Simulation summary

Task: estimate the r²SCAN result for Ba2Mg5Pb3 (space group P-4m2).
Answer: formation energy -0.42 eV per atom

Q: What does r²SCAN give for Na4FeAl3O8 (space group P1)?
A: The formation energy is -2.54 eV per atom.